Computed values

rhombohedral Tl$_4$Ce$_3$MnS$_8$ (thallium cerium manganese sulfide) (R-3m)
functional: r²SCAN+rVV10
Fermi-level DOS including spin-orbit effects: 0.86 per eV per atom

TiN (100)/CsO (013) interface, lattice match 2
functional: r²SCAN+rVV10 with HSE06 band edges
remark: this method failed a lab check: a barrier's change between two metals on one substrate
n-type Schottky barrier height: 2.44 eV
p-type Schottky barrier height: 0.783 eV

monoclinic LaCO (C2/m), F dopant on an O site (FO), defect formation energy minimized over growth conditions
functional: r²SCAN with HSE06 band edges
remark: further charges may be stable
defect formation energy of the +1 charge state for E$_F$ at the valence band edge: -3.31 eV

tetragonal intermetallic Mn$_2$AgAl$_3$ (P4/mmm), -3% [001] uniaxial strain
functional: DFT-PBEsol
avg. transverse strain ε$_T$: 1.069 %

triclinic SbOF$_3$ (P-1)
functional: r²SCAN+rVV10
dE_g/dP: -15.9 meV/GPa
theoretical volumetric deformation potential of the energy gap: 0.28 eV
theoretical rate of change of the minimum vertical gap with the natural logarithm of volume: -0.08 eV
modulus of hydrostatic compression: 17.3 GPa

Na4Ca2SnAs4 (Cc), 119Sn Mössbauer spectrum
functional: r²SCAN+rVV10
δ$_{IS}$ (Sn, rel. to CaSnO$_3$ or SnO$_2$): 1.55 mm/s
quadrupole splitting (QS) at the Sn site: 0.39 mm/s
V$_{zz}$(Sn): -4.10 ×10²¹ V/m²
Sn-site field-gradient asymmetry parameter: 0.93

LiTlSe2 (I-42d), In substituting for Tl, 1 in 8
functional: TASK
theoretical width of the largest electronic gap close to E$_F$: 1.749 eV
theoretical gap between the highest occupied and lowest unoccupied levels: 1.749 eV

trigonal CaCdO$_2$ (calcium cadmium oxide) (P3$_1$21)
functional: MACE-MPA-0 (machine-learned potential)
lowest zone-center optical phonon frequency (negative if imaginary): 56.02 cm⁻¹

Cu (001) bonded to NaCl (001) (rock salt type)
functional: r²SCAN+rVV10
interfacial distance: 2.87 Å

Tl2WO4 (C2)
functional: DFT-HSE06
theoretical direct band gap: 4.51 eV
theoretical band gap with SOC: 4.07 eV

CuAuGa4 (P4/mmm)
functional: DFT-r2SCAN
pressure coefficient of the highest-frequency mode: 5.3 cm-1/GPa
−d ln ω$_{max}$/d ln V: 2.20
minimum of −∂ln ω$_i$/∂ln V over modes with ω$_i$ ≥ 50 cm-1: 1.3
modulus of volume elasticity: 90 GPa

tetragonal TaNb$_2$C$_3$ (tantalum niobium carbide) (P4/nmm)
functional: DFT-r2SCAN
E$_f$: -0.71 eV/atom

orthorhombic AgCrSnSe$_3$ (silver chromium tin selenide) (Cmcm)
functional: DFT-r2SCAN
remark: without LO-TO splitting
highest Γ-point phonon frequency: 274 cm⁻¹

orthorhombic RbEuZrF$_7$ (rubidium europium zirconium fluoride) (Cmcm)
functional: r²SCAN shifted to the HSE06 gap
n(0): 1.56
ε$_∞$: 2.42
index of refraction n for 589 nm light: 1.69
long-wavelength birefringence: 0.128
birefringence (λ = 589 nm): 0.320
photon energy hν at the 1 per micron onset of direct absorption: 2.53 eV

PtF$_4$ (100) on LaFeO$_3$ (110)
functional: r²SCAN+rVV10
separation work: 2.29 J/m2
d$_{min}$ (film–substrate): 1.93 Å
interface dipole: 5.21 eV

trigonal LiPdIrF$_6$ (lithium palladium iridium fluoride) (P-31c)
functional: DFT-r2SCAN
T$_N$: 75 K
mean-field estimate of the ordering temperature: 90 K
Curie–Weiss θ: -58 K
energy width of the spin-wave spectrum: 25 meV
spin-wave velocity v$_{sw}$ (maximum): 14 km/s
minimum magnon velocity v$_{min}$: 11 km/s

Ba2CuAgSb2 (P-6m2), +1% uniaxial strain along [11-20]
functional: B3PW91
theoretical energy gap: 0.83 eV

TlMnSeF2 (P4/mmm)
functional: DFT-r2SCAN
V$_{zz}$(Se): -19.0 ×10²¹ V/m²
Se-site field-gradient asymmetry parameter: 0.00
V$_{zz}$(F): 9.34 ×10²¹ V/m²
F-site field-gradient asymmetry parameter: 0.11

cubic La$_8$InAl$_7$O$_{24}$ (lanthanum indium aluminum oxide) (Pm-3m)
functional: DFT-r2SCAN
occupation n_5d per La atom: 1.1
centroid of the occupied La 5d PDOS (E$_{VBM}$ = 0): -2.60 eV
occupation n_4f per La atom: 0.2
centroid of the occupied La 4f PDOS (E$_{VBM}$ = 0): -1.63 eV
occupation n_5s per In atom: 0.4
centroid of the occupied In 5s PDOS (E$_{VBM}$ = 0): -6.18 eV

CaGe2O5 (Pbam), F on O's site, site 4f at 0 0.5 0.29, in the growth that favours it most
functional: r²SCAN with HSE06 band edges
remark: further charges may be stable
midgap formation energy: -0.09 eV

SrNd2Te4 (P2/m)
functional: r²SCAN+rVV10
lattice thermal conductivity κ$_a$ at 300 K from r2SCAN BTE calculations: 3.04 W/mK
BTE-calculated b-direction phonon thermal conductivity κ$_{ph}$ at 300 K in r2SCAN: 3.74 W/mK
lattice thermal conductivity along [001] at 300 K obtained by solving the BTE with r2SCAN force constants: 2.36 W/mK
Λ at κ$_{cum}$/κ$_L$ = 0.5 (r2SCAN phonon BTE, 300 K): 22.0 nm
r2SCAN-BTE orientationally averaged lattice thermal conductivity at 300 K in the isotopically pure limit: 3.00 W/mK
τ$_{4ph}$⁻¹/τ$_{tot}$⁻¹ for heat-carrying modes (r2SCAN-BTE, T = 300 K): 8.0 %

NaAlSbH (R3m)
functional: DFT-r2SCAN
E$_f$: -0.32 eV/atom

ZnCd2In3P3Se3 (Cm)
functional: DFT-PBEsol
hole effective mass (harmonic mean over directions): 0.130 m_e
Hill-averaged shear modulus G$_H$: 25.14 GPa
aggregate Young's modulus Y (VRH): 66.32 GPa
maximum zone-centre phonon frequency ω$_{max}$ of the modelled cell: 341.7 cm⁻¹
mixing enthalpy with respect to R3m CdInPSe and R3m ZnInPSe: -1.769 meV atom⁻¹
Poisson's ratio (Hill): 0.319

rhombohedral V$_2$Ta$_3$Nb$_2$C$_7$ (vanadium tantalum niobium carbide) (R3m)
functional: SevenNet-l3i5 (machine-learned potential)
volume: 10.7 Å^3/atom